Simulation summary

We ran r²SCAN on Zn$_{15}$Hf$_{16}$RuO$_{48}$ in P1, no. 1 and found that its density is 8.34 g/cm³, its energy above competing phases is 83 meV/atom and its cohesive energy is 6.17 eV/atom. When amorphous Se$_{0.68}$In$_{0.19}$Ge$_{0.13}$ is calculated with r2SCAN+rVV10 (remark: a learned potential made the glass), the density is 4.86 g/cm³. We ran r²SCAN on CuVF$_{4}$ in P2$_{1}$/c, no. 14 and found that its density is 4.63 g/cm³, its energy above competing phases is 104 meV/atom and its cohesive energy is 4.56 eV/atom. We ran r2SCAN+rVV10 on amorphous Sn$_{0.56}$Al$_{0.39}$In$_{0.05}$O$_{1.78}$ (remark: a learned potential made the glass) and found that its density is 5.60 g/cm³. When BaFe(SO$_{4}$)$_{2}$ in P$\bar{1}$, no. 2 is calculated with r2SCAN+U, the density is 3.90 g/cm³ and the energy above competing phases is 17 meV/atom. We ran r²SCAN on vacancy-ordered double perovskite cesium hexaiodotellurate and found that its density is 4.554 g/cm³, its mean distance to the nearest neighbour is 3.235 Å, its lattice constant a is 11.90 Å and its mean distance from the Te site to its 6 nearest neighbours is 2.958 Å. Experiment gives it a density of 4.7 g/cm³ (cubic) and a = 11.72 Å (cubic). When Y$_{2}$Zr$_{2}$GeSi in P4mm, no. 99 is calculated with r²SCAN, the density is 5.535 g/cm³, the mean distance to the nearest neighbour is 2.957 Å, the lattice constant a is 4.190 Å, the lattice constant c is 7.875 Å and the mean distance from the Zr site to its 8 nearest neighbours is 2.946 Å. When Pd$_{5}$Ag$_{2}$Si$_{3}$ in P$\bar{1}$, no. 2 is calculated with r²SCAN, the density is 9.28 g/cm³ and the energy above competing phases is 33 meV/atom. We ran r2SCAN+U on AgTiO$_{2}$ in R$\bar{3}$m, no. 166 and found that its density is 5.27 g/cm³, its energy above competing phases is 289 meV/atom and its states at Fermi level is 0.33 per eV per atom. When MoO3 in R3c is calculated with r2SCAN+U, the density is 4.45 g/cm³ and the energy above competing phases is 14 meV/atom. In the lab, MoO3 (Pnma) shows a density of 4.7 g/cm³ (298 K). When NaLaRu4As4 in P4/mmm is calculated with r²SCAN, the density is 7.67 g/cm³, the energy above competing phases is 9 meV/atom, the cohesive energy is 4.81 eV/atom and the states at Fermi level is 0.33 per eV per atom. We ran vdW-DF-cx on Hf3Se2 in I4/mmm and found that its density is 11.25 g/cm³, its energy above competing phases is 45 meV/atom and its states at Fermi level is 0.34 per eV per atom.